Computed values

compound, symmetry, theory, remark, result
ZrAuSb, Pnma, MS-PBEl, -, volume of the conventional unit cell (12 atoms) 253.0 Å³
Ti7Ga2O6, C2/m, r2SCAN meta-GGA, -, unit-cell volume (30 atoms) 354.6 Å³; volume per atom 11.82 Å³
SnPd3, P-6m2, GGA-PBE, -, volume of the unit cell (4 atoms) 71.74 Å³; volume per atom 17.94 Å³
F, P63/m, rVV10, doubtful: two programs disagree under rVV10, unit cell volume 192.6 Å³; number of atoms in the cell 12; volume per atom 16.05 Å³
neptunium triiodide, P63/m, HISS, -, unit cell volume (8 atoms) 309.9 Å³
MoPt2Zn, P4/mmm, vdW-DF-cx, -, volume of the conventional unit cell (4 atoms) 58.20 Å³
KCsTe, F-43m, GGA-PBEsol, -, cell volume (Z = 4) 611.3 Å³
Mo3B2, P4/mbm, r2SCAN meta-GGA, -, volume of the conventional unit cell 114.0 Å³; number of formula units Z 2; volume per atom 11.40 Å³
SnSr2S3F2, Pnma, r2SCANh, -, volume of the conventional unit cell 671.4 Å³; number of atoms in the cell 32
WNbHf2C4, C2/m, GGA-PBEsol, -, cell volume V (Z = 2) 180.9 Å³; volume per atom 11.30 Å³
MoZrTi2S8, P2/m, rVV10, -, volume of the unit cell (Z = 1) 241.6 Å³; volume per atom 20.13 Å³
TiMo2Co2Si3, Cmcm, r2SCAN+rVV10, -, cell volume V 413.0 Å³; number of formula units Z 4